First-principles data

Crystal  Symmetry  System  Functional  Remark  Result
Hf3Ag  P4/mmm  -  r²SCAN  -  cell volume per atom 20.8 Å³ per atom
Ca2CdC3N6  C2/m, No. 12  -  GGA-PBEsol  doubtful: it relaxed to a cell whose proportions differ from the given one's by over 8%  isotropic aggregate VS 2.546 km s⁻¹; Debye characteristic temperature from elastic data 356.4 K
Mn2Co  Cmcm, No. 63  -  r²SCAN  -  cell volume per atom 12.5 Å³ per atom
Ba3Mn2ScO9  P63/mmc, No. 194  at 300 K  r²SCAN+U  -  lattice contribution to the thermal conductivity along a within one grain of size 100 nm 2.5 W/mK; grain-interior phonon thermal conductivity parallel to b at 100 nm grain size 2.5 W/mK; grain-interior phonon thermal conductivity parallel to c at 100 nm grain size 2.8 W/mK
Mg4Hg2STe5  P3m1, No. 156  at 2 GPa  TM  -  density of states within about 0.4 eV of the Fermi energy 0.266 states/eV per atom
Gd2S3-type Sc2O3  -  -  r²SCAN  -  ωLO,max 716 cm^-1
YbPdH3  Pm-3m, No. 221  -  r²SCAN  -  electron–phonon coupling constant λ 0.23; share of the total EPC constant due to the three lowest-frequency phonon branches 10 %; superconducting transition temperature 0.00 K; anisotropic Tc 0.54 K; electronic specific heat coefficient γ including electron-phonon enhancement 3.2 mJ/(K² mol of formula units); density of states at the Fermi level for both spins 0.22 per eV per atom
LaTeSe2O  P4/nmm, No. 129  -  HSE  -  density of states within about 0.2 eV of the Fermi energy 0.125 states/eV per atom
Zr2TaGa2  P4/mbm  -  r²SCAN  -  gallium 4p occupation number per atom 2.4; occupied Ga 4p band center relative to the Fermi level -2.22 eV
Hf2TiNbN  P4/mmm  -  r²SCAN  -  N(EF) including spin-orbit coupling 0.57 per eV per atom; cohesive energy Ec including the spin-orbit interaction 6.36 eV/atom
Sr2Cu(HSeO3)2(SeO3)2  P-1, No. 2  -  r²SCAN+U  -  net spin moment 0.00 μB per atom
Zn2CdHgS3Se  Amm2  +1.5% biaxial strain in the (100) plane  Stillinger-Weber (force field)  -  strain energy 3.883 meV/atom; mean in-plane stress σ∥ (positive = tensile) 1.780 GPa
Zr3SiO8  I-42m, No. 121  substitutional niobium impurity at the zirconium site, site 4d at 0 0.5 0.25  r²SCAN with HSE06 band edges  -  number of unpaired electrons (q = +1) 0.00; number of unpaired electrons (q = 0) 1; number of unpaired electrons (q = -1) 2
TiTa2P  Cmcm  -  r²SCAN  -  heat of formation -0.73 eV/atom
TeSe3O  P1, No. 1  +4.5% uniaxial strain along [010], other dimensions held  GGA-PBEsol  -  strain energy 4.873 meV/atom; σ (uniaxial, tension positive) 1.341 GPa
Hf3TiN4  Pm-3m, No. 221  -  r²SCAN  -  orbital-resolved DOS at EF for Hf 5d (eV⁻¹ per Hf atom) 0.38; orbital-resolved DOS at EF for Ti 3d (eV⁻¹ per Ti atom) 1.14; orbital-resolved DOS at EF for N 2p (eV⁻¹ per N atom) 0.10
Ti8NiZn3  P4/mmm, No. 123  -  r²SCAN  -  bulk modulus B0 128 GPa
Hf4AsP3  R-3m  -  r²SCAN  -  C11 246 GPa; C12 79.6 GPa; C13 109 GPa; C33 221 GPa; C44 119 GPa; C14 -46.2 GPa
Sc2In2As3F3  C2, No. 5  -  LAK  -  calculated energy gap 0.65 eV
Ba2SrWO6  R-3, No. 148  -  GGA-PBEsol  -  lowest zone-centre optic mode frequency (negative when imaginary) 36.26 cm^-1
P63/mmc Tl(10-10) on P-4m2 Si3Ge(210) [diamond structure (310)]  -  -  r²SCAN+rVV10  this method failed a lab check: work of separation  work of separation (WoS) 1.36 J m-2
Hf9Mo4Fe  P63/mmc  -  r²SCAN  -  μ_Fe 0.95 μ_B
Sr2Co2Ge2N  C2/m  -  r²SCAN  -  bulk modulus B0 62 GPa
Sc4Pt2PdNi  R-3m, No. 166  -  r²SCAN  -  cell volume per atom 17.3 Å³ per atom